DFT results

Formula; Space group; Case; Method; Remark; Result
bismuth niobate (BiNbO4); C2/c, No. 15; -; r2SCAN; -; conduction-band effective mass 1.50 m_e
SmPt2Zn2; P4/mmm, No. 123; -; MACE-MPA-0 (machine-learned potential); -; mean atomic volume 19.0 Å³ per atom
SmAuAl; Pnma, No. 62; -; r2SCAN; -; "elastic tensor component C44 64.6 GPa; elastic tensor component C55 37.8 GPa; elastic tensor component C66 42.4 GPa"
Ru2RhGa3; Cmmm; -; r2SCAN; -; formation energy per atom -0.49 eV atom⁻¹
LaAu5; F-43m; -; r2SCAN; -; "elastic tensor component C11 148 GPa; elastic tensor component C12 107 GPa; elastic tensor component C44 16.7 GPa"
ordered W0.5Mo0.5B; I41md, No. 109; -; r2SCAN; -; average interband ε₂ between 800 and 2500 nm 52
Bi7Sb; R3m, No. 160; -; HSE06; -; formation energy per atom 0.00 eV atom⁻¹
AgNiSbS3; P212121; Ni vacancy, in the growth that favours it most; r2SCAN with HSE06 band edges; further charges may be stable; "defect formation energy at the valence band maximum (q = +2) 1.27 eV; defect formation energy at the valence band maximum (q = 0) 1.38 eV; defect formation energy at the valence band maximum (q = -2) 2.99 eV"